First-principles data

| Crystal | Symmetry | Method | Result |
|---|---|---|---|
| YTa2O5N | Pc, #7 | HSEsol | unit cell volume (Z = 8) 860.4 Å³; volume per atom 11.95 Å³ |
| HgMg3SeTe3 | Amm2 | hybrid DFT (HSE06) | volume of the unit cell (16 atoms) 514.6 Å³ |